DFT results

Within r²SCAN, Hg3SSeTe in Cm, no. 8 (on the lattice of Cd3SSeTe) is found to have a lowest zone-center optical phonon frequency (negative if imaginary) of 14.80 cm⁻¹. Within r²SCAN, LiSnO(AsO4) in C2/c, no. 15 is found to have a calculated VBM–CBM gap of 2.95 eV. Pu2C3-type thorium sesquicarbide was studied in r²SCAN, where its ħω_p equals 2.22 eV, its Fermi-surface rms average of vF equals 2.84 ×10⁵ m/s and its ρ0λ product equals 31.3 ×10⁻¹⁶ Ω m². Within r²SCAN, CaGa4O7 in Pmn2_1, no. 31 (remark: signs depend on the cell's orientation) is found to have an electronic part of the linear electro-optic coefficient r23 of -0.08 pm/V, an electronic part of the linear electro-optic coefficient r13 of 0.56 pm/V, an electronic part of the linear electro-optic coefficient r33 of -0.29 pm/V, an electronic part of the linear electro-optic coefficient r51 of 0.56 pm/V and an electronic part of the linear electro-optic coefficient r42 of -0.08 pm/V.